| Formula | Space group | Method | Superconducting critical temperature T_c at μ* = 0.10 [K] | Superconducting critical temperature T_c at μ* = 0.16 [K] |
|---|---|---|---|---|
| Ni2AuSn4 | R-3m | PBEsol + spin-orbit coupling | 0.00 | 0.00 |
| Pt2YB2C | I4/mmm, no. 139 | r2SCAN | 23 | 16 |
| Sn7La3 | Cmmm, no. 65 | r2SCAN | 2.7 | 1.7 |
| Pd2Mg | Pnma, no. 62 | r2SCAN | 0.00 | 0.00 |
| PtSi | I4/mcm, no. 140 | PBEsol + spin-orbit coupling | 0.00 | 0.00 |
| CuHfGe2 | P4/nmm, no. 129 | r2SCAN | 1.2 | 0.25 |
| Ag2LaSi2 | I4/mmm, no. 139 | r2SCAN | 0.00 | 0.00 |